{"compound": "Y3LuB4", "space_group": "Cm", "method": "MACE-MPA-0 (machine-learned potential)", "E_f [eV per atom]": -0.4}
{"compound": "Ru5Al2", "space_group": "R-3m", "method": "PBEsol+SOC", "density of states N(E) averaged over approximately E_F ± 0.2 eV [states/eV per atom]": 0.927, "maximum local spin moment [μB]": 1.043, "largest orbital moment magnitude on any atom [μB]": 0.018}
{"compound": "Ca5Ge3O11", "space_group": "P-1", "system": "Li on Ca's site, site 2i at 0.07 0.45 0.75", "method": "r2SCAN with HSE06 band edges", "ZPL energy for electron capture by the 0 charge state [eV]": 3.75, "reorganization energy for electron capture by the q = 0 defect [eV]": 1.30, "average phonon energy for electron capture in charge state 0 [meV]": 53, "lower-bound estimate of the Huang–Rhys parameter S for electron trapping in charge state 0": 24.4, "classical activation energy for non-radiative electron capture by a centre of charge 0 [eV]": 1.16, "free-to-bound emission peak (radiative electron capture, initial q = 0) [eV]": 2.45}
{"compound": "rhombohedral GaMo4Se8", "method": "DFT-r2SCAN", "m_n* parallel to the (001) plane [m_0]": 10, "m_e* along c [m_0]": 13}
{"compound": "Hf2IrSi2", "system": "(100) thin film, ≈8-Å-thick layer with the outermost Ir substituted by Ni, indices in the ordered crystal's lattice basis", "method": "DFT-PBEsol", "work function [eV]": 4.1}
{"compound": "Co2ZnSn", "space_group": "I4/mmm", "method": "DFT-r2SCAN", "lattice constant a [Å]": 4.211, "c-axis length [Å]": 5.959, "ρ [g/cm3]": 9.490, "mean distance to the closest neighbouring atom [Å]": 2.579, "average bond length from Sn to its 8 closest atoms [Å]": 2.579}
{"compound": "Cu2ZnSiSe2S2", "space_group": "C2", "system": "vanadium dopant on a copper site", "method": "the study of a defect (r2SCAN, along one configuration coordinate)", "FWHM of the defect emission band at room temperature [eV]": 0.22, "Huang-Rhys factor of the defect": 4.4}
{"compound": "Ga3PAsSb", "space_group": "Cm", "system": "same cell size and shape as In3PAsSb", "method": "DFT-HSE06", "computed energy gap [eV]": 0.0}
{"compound": "ZnCoAl4O8", "space_group": "F-43m", "method": "r2SCAN+rVV10", "computed energy gap [eV]": 2.3}
{"compound": "NbMnSi", "space_group": "P-62m", "method": "DFT-r2SCAN", "total magnetic moment per atom [μ_B/atom]": 0.0}
{"compound": "RbLiLa2Se4", "space_group": "Cmcm", "system": "T/K = 600", "method": "r2SCAN+rVV10", "lattice thermal conductivity κ_L [W/mK]": 0.90, "lattice thermal conductivity κ_pure of isotopically pure material [W/mK]": 0.91, "lattice thermal conductivity at a grain size of 100 nm [W/mK]": 0.77, "phonon thermal diffusivity [mm²/s]": 0.66, "isochoric volumetric heat capacity [MJ/(m³ K)]": 1.36, "specific-heat-weighted anharmonic phonon linewidth in percent of frequency": 5.1}
{"compound": "LiPd2Sn", "space_group": "Fm-3m", "method": "r2SCAN, from the optical spectrum", "conduction-electron plasma energy [eV]": 7.62}
{"compound": "Ba2SrCaTe4", "space_group": "P2/m", "method": "HSE06 + SOC", "900 K conductivity-to-relaxation-time ratio (undoped) [×10¹⁸ per Ω m s]": 3.8e-05}
{"compound": "Ir2ZrAl", "space_group": "I4/mmm", "method": "DFT-r2SCAN", "shortest Ir–Al bond length [Å]": 2.75, "shortest Ir–Zr bond length [Å]": 2.75}
{"compound": "Al0.25Ga0.75As0.625Sb0.375–In0.3125Al0.6875As0.8125Sb0.1875 heterointerface grown on InP(001)", "method": "HSE06 + SOC", "conduction band offset (In0.3125Al0.6875As0.8125Sb0.1875 relative to Al0.25Ga0.75As0.625Sb0.375) [eV]": 0.168, "valence band offset (Al0.25Ga0.75As0.625Sb0.375 relative to In0.3125Al0.6875As0.8125Sb0.1875) [eV]": 0.347, "computed bandgap of Al0.25Ga0.75As0.625Sb0.375 [eV]": 0.985, "computed bandgap of In0.3125Al0.6875As0.8125Sb0.1875 [eV]": 1.501}
{"compound": "C17H18O2", "space_group": "P21", "method": "r2SCAN+rVV10", "elastic constant C46 [GPa]": 2.1}